| crystal | space group | case | functional | median free path (heat carriers) [nm] | median speed (heat carriers) [km/s] | median lifetime (heat carriers) [ps] |
|---|---|---|---|---|---|---|
| triclinic CsMnS₃ | P-1 | at 300 kelvin | r2SCAN+rVV10 | 6.4 | 1.6 | 3.9 |
| tetragonal NiAs₂O₄ | P4₂/mbc | at 600 kelvin | r2SCAN+U | 20 | 2.7 | 6.9 |
| monoclinic MnAs₂S₄ | C2/m | at 300 kelvin | r2SCAN+rVV10 | 15 | 2.2 | 5.8 |
| Ag2Sc2ZrS6 | P-31m | at 300 K | r2SCAN | 2.1 | 2.2 | 0.89 |
| trigonal MgNi₂F₆ | P-31m | at 600 kelvin | r2SCAN+U | 9.0 | 2.9 | 2.7 |
| monoclinic LiVO₂ | C2/m | at 600 kelvin | r2SCAN+U | 4.6 | 4.3 | 1.1 |
| Ba4LaMn3O12 | R-3m | at 300 K | r2SCAN+U | 3.0 | 2.1 | 1.8 |
| cubic Ca₆SnO₈ | Fm-3m | at 300 kelvin | r2SCAN | 57 | 4.0 | 13 |
| trigonal InGa₂F₉ | P321 | at 300 kelvin | r2SCAN | 18 | 2.8 | 6.7 |
| rhombohedral Ba₃Pt₂O₉ | R-3c | at 300 kelvin | r2SCAN | 14 | 2.0 | 7.4 |
| LaAlO3 | Imma | at 600 K | r2SCAN | 1.8 | 3.7 | 0.46 |
| NaScSi₂O₆ pyroxene | - | at 300 kelvin | r2SCAN | 12 | 3.7 | 3.4 |
| tetragonal RuAsO₄ | I4₁md | at 600 kelvin | r2SCAN | 16 | 4.2 | 3.2 |
| orthorhombic MgCrO₄ | Cmcm | at 300 kelvin | r2SCAN | 23 | 3.3 | 7.2 |
| SrIr2P2 | P3221 | at 300 K | r2SCAN | 62 | 2.2 | 27 |
| rhombohedral CdAlSbS | R3m | at 300 kelvin | r2SCAN+rVV10 | 100 | 2.1 | 47 |
| orthorhombic K₂ZrO₃ | Pnma | at 300 kelvin | r2SCAN | 4.2 | 2.9 | 1.1 |
| cubic MoSBr | F-43m | at 600 kelvin | r2SCAN | 26 | 2.4 | 9.8 |
| ilmenite-type TiSnO₃ | R-3 | at 300 kelvin | r2SCAN+rVV10 | 150 | 3.0 | 46 |
| Al4SnS7 | Pmn21 | at 600 K | r2SCAN | 46 | 2.2 | 17 |
| trigonal ZnBeS₂ | P3m1 | at 600 kelvin | r2SCAN | 57 | 3.4 | 16 |
| monoclinic FeOSe | P2₁/c | at 300 kelvin | r2SCAN | 14 | 2.5 | 5.4 |
| cubic Ti₄CN₃ | Pm-3m | at 300 kelvin | r2SCAN | 190 | 5.4 | 22 |
| Li3Ga(BO3)2 | P-1 | at 600 K | r2SCAN | 18 | 3.3 | 3.8 |
| monoclinic Y₄N₂Te₂S | C2/m | at 300 kelvin | r2SCAN | 25 | 2.3 | 11 |
| rhombohedral ZnIn₂SnO₆ | R3 | at 300 kelvin | r2SCAN | 59 | 2.9 | 16 |
| PrEr3S6 | P21/m | at 600 K | r2SCAN | 18 | 2.2 | 8.5 |
| triclinic Rb₂Li₂SiO₄ | P-1 | at 300 kelvin | r2SCAN | 12 | 2.5 | 5.1 |
| tetragonal Ti₂Ni₂InSb | I-42d | at 300 kelvin | r2SCAN | 99 | 2.9 | 31 |
| rhombohedral Mg₅Ni₃O₈ | R-3m | at 600 kelvin | r2SCAN+U | 26 | 4.8 | 5.8 |
| orthorhombic MnCrO₄ | Cmcm | at 300 kelvin | r2SCAN+U | 23 | 3.0 | 7.5 |
| trigonal MgCdTe₂ | P3m1 | at 300 kelvin | r2SCAN+rVV10 | 89 | 1.5 | 50 |